C$_{8}$H$_{20}$I$_{4}$N$_{4}$Zn (space group P-1) | r2SCAN+rVV10 | E above hull: 150 meV per atom | cohesion energy: 3.88 eV per atom | density: 2.80 g/cm3 | ΔE$_{f}$ with SOC: -0.225 eV per atom
PtRb$_{2}$Po$_{2}$ (space group Immm) | r2SCAN+rVV10 | VB1–VB2 splitting: 0.00 eV